Simulation summary

## ZrS₂/HfS₂ van der Waals heterostructure
r2SCAN+rVV10 with HSE06 band edges results
ΔE_c (ZrS₂ relative to HfS₂): -0.134 eV

## PtSSe/MoSTe van der Waals heterostructure
r2SCAN+rVV10 with HSE06 band edges results
ΔE_c (PtSSe relative to MoSTe): -0.567 eV